Computed values

Al6O12Tc (R-3) by HSE06 (remark: the magnetic order is undecided) -> energy of the lowest non-ferromagnetic order relative to the ferromagnetic state 0.0 meV per magnetic atom